formula, space group, method, result
C₄H₂₀MnN₄Te₂, #15, r2SCAN+rVV10, elastic stiffness constant C11 24.1 GPa; elastic stiffness constant C12 5.2 GPa; elastic stiffness constant C13 8.6 GPa; elastic stiffness constant C22 26.2 GPa; elastic stiffness constant C23 10.6 GPa; elastic stiffness constant C33 24.8 GPa
V2RhPtH, P4/mmm, r2SCAN, net magnetization 0.0 μ_B/atom